Simulation summary

Compound; Symmetry; Case; experiment; Theory; Remark; Result
K₂SnAs₂S₆; No. 147; electron transport; -; HSE06 + SOC; -; "Seebeck coefficient at 900 K (doping 1e+18 per cm³) -554 μV/K; Seebeck coefficient at 900 K (doping 1e+19 per cm³) -357 μV/K; Seebeck coefficient at 900 K (doping 1e+20 per cm³) -175 μV/K; Seebeck coefficient at 900 K (doping 1e+21 per cm³) -45 μV/K"
Bi3TaO7; C2221; electrons; -; HSE06 + SOC; -; "highest power factor over relaxation time (300 K) 13 ×10¹⁰ W/(m K² s); highest power factor over relaxation time (600 K) 21 ×10¹⁰ W/(m K² s); highest power factor over relaxation time (900 K) 25 ×10¹⁰ W/(m K² s)"
Ta₄CS₅; No. 12; -; -; r²SCAN; -; "states at the Fermi level per eV per atom of its element (Ta 5d) 0.29; states at the Fermi level per eV per atom of its element (C 2p) 0.025; states at the Fermi level per eV per atom of its element (S 3p) 0.061"
Al₂₅Hf₁₂.₅O₆₂.₅ glass; -; point defect Sb_Hf, averaged over sites, EF = E_VBM, chemical potentials from rhombohedral Sb and hcp Hf; -; r²SCAN; "the same calculation in HSE06 failed its lab check; a learned potential made the glass"; "formation energy (charge +1) 5.63 eV; formation energy (charge 0) 7.93 eV; formation energy (charge -1) 9.70 eV"
AuGaSn; No. 216; -; -; r²SCAN; -; "reflectance (450 nm) 73 %; reflectance (550 nm) 78 %; reflectance (633 nm) 74 %; reflectance (650 nm) 73 %"
amorphous Hf80Fe20; -; -; -; r²SCAN; a learned potential made the glass; density 12.8 g/cm³
BaSrCa2Pd; P4/mmm; -; -; r²SCAN; -; "unscreened plasma energy of free electrons 2.85 eV; least unscreened plasma energy over polarisations 2.73 eV; plasmonic quality −ε1/ε2 at 633 nm 0.56; sunlight absorbed by an opaque piece 43 %; daylight through a 10 nm film 48 %"
La₈In₂Sn; No. 71; -; -; r²SCAN; -; density 6.50 g/cm³
SrPt2Be2; Fddd; -; -; r²SCAN; -; energy of formation -0.82 eV/atom
Ca₄IrIn; No. 2; -; -; r²SCAN; -; "states at the Fermi level per eV per atom of its element (Ca 3d) 0.26; states at the Fermi level per eV per atom of its element (Ir 5d) 0.18; states at the Fermi level per eV per atom of its element (In 5s) 0.022; states at the Fermi level per eV per atom of its element (In 5p) 0.57"
TiReSi; No. 189; -; -; r²SCAN; -; "unscreened plasma energy of free electrons 2.28 eV; least unscreened plasma energy over polarisations 1.70 eV; lowest plasmon 22.63 eV; sunlight absorbed by an opaque piece 46 %; daylight through a 10 nm film 12 %; width of hyperbolic range 0.00 eV"
TiTaN2; P-3m1; -; -; GGA-PBEsol; -; "density of states within about 0.2 eV of the Fermi level 0.549 states/eV per atom; mean Fermi velocity 3.508 10⁵ m/s; shear modulus (Hill average) 215.6 GPa; Young's modulus (Hill average) 525.8 GPa; elastic constant C11 559.4 GPa; elastic constant C12 144.1 GPa"
K3Al(PO4)2; C2/m; -; -; r²SCAN; -; mean electron mass 0.51 m_e
La₁₆MnO₁₆Se₃S₈; No. 42; -; -; r²SCAN; -; volume 20.5 Å³/atom
LiPt₂CdGa₂; No. 164; -; -; r²SCAN; -; "states at the Fermi level per eV per atom of its element (Pt 5d) 0.21; states at the Fermi level per eV per atom of its element (Cd 4d) 0.012; states at the Fermi level per eV per atom of its element (Ga 4s) 0.074; states at the Fermi level per eV per atom of its element (Ga 4p) 0.37"
β-Si3N4; P63/m; P on Si's site next to interstitial O; -; HSE; "the host may rearrange around P_Si–O_i(-3); some electrons of P_Si(-3) may be the host's own; the host may rearrange around O_i(-2)"; binding energy (positive if they attract) (Fermi level at the conduction band's bottom) -1.41 eV
monoclinic Ga₂O₃; -; nearest-neighbor Be_Ga–Liᵢ pair; -; r²SCAN; -; transition level above valence band (+1/0) -0.24 eV
Ba2ZnBi2; Ibam; Bi on Zn's site; -; r²SCAN+rVV10 with HSE06 band edges; -; "zero phonon line (hole capture at charge 0) 0.38 eV; relaxation energy (hole capture at charge 0) 0.30 eV; mean phonon energy (hole capture at charge 0) 10 meV; lower bound on the Huang Rhys factor (hole capture at charge 0) 29.7; classical barrier to nonradiative capture (hole capture at charge 0) 0.01 eV"
LaIrGeN; No. 129; -; -; r²SCAN; -; "electrons per atom (filled shells, La 5d) 1.6; band centre from the Fermi level (filled shells, La 5d) -3.32 eV; electrons per atom (filled shells, La 4f) 0.2; band centre from the Fermi level (filled shells, La 4f) -2.45 eV; electrons per atom (filled shells, Ir 5d) 8.1; band centre from the Fermi level (filled shells, Ir 5d) -3.18 eV"
CaAg₈Zn₄; No. 139; -; -; r²SCAN; -; "shear modulus 26.9 GPa; Young's modulus 73.4 GPa; Poisson ratio 0.37; density 8.55 g/cm³; hydrostatic bulk modulus 90.9 GPa; universal anisotropy index 0.51"
BePbZn₂S₄; No. 121; -; -; WC; -; energy of formation -0.69 eV/atom
Mn₃RhTe₈; No. 166; -; -; r²SCAN+rVV10; -; "site moments (Mn) 3.53 μB; site moments (Rh) -0.07 μB"
R3m MoS2(0001) on C2/c SnNb2O6(100); -; -; -; r²SCAN+rVV10; -; "work of separation 0.22 J/m²; shortest distance across 3.42 Å; interface dipole 0.19 eV"
beta-CdTeO₃; -; -; CdTeO3 (amorphous): formation enthalpy = -618 kJ/mol; LDA; -; energy of formation -1.34 eV/atom
Hf₄ZnC₂As; No. 187; -; -; r²SCAN; -; "nearest neighbours (Hf–C) 2.30 Å; nearest neighbours (Hf–As) 2.72 Å; nearest neighbours (Hf–Zn) 2.94 Å"
NiSbAsO₄; No. 55; -; -; r²SCAN+U; -; "shear modulus 31 GPa; Young's modulus 80 GPa"
Y₆PN₂S₂; No. 12; -; -; r²SCAN; -; "field gradient Vzz (P) 1.82 ×10²¹ V/m²; field gradient's asymmetry (P) 0.93; field gradient Vzz (N) -0.69 ×10²¹ V/m²; field gradient's asymmetry (N) 0.01; quadrupole coupling size (N) 0.339 MHz; highest NQR line (N) 0.255 MHz"
LiCd₂AlSe₄; No. 82; P = 4 GPa; -; r²SCAN; without LO-TO splitting; top optical phonon 426 cm-1
V₅FeRu₂; No. 139; -; -; r²SCAN; -; "log moment slope with log volume 7.78; hydrostatic bulk modulus 191 GPa"
TiVMoGa; No. 216; -; -; HSE; -; calculated band gap 0.00 eV
La₂MgNi₂Al₃; No. 8; -; -; r²SCAN; -; "permittivity at 633 nm (ε1) -0.91; permittivity at 633 nm (ε2) 20"
V4O7; P-1; -; band gap = 0.15 eV; r²SCAN+U; -; calculated least direct gap 0.40 eV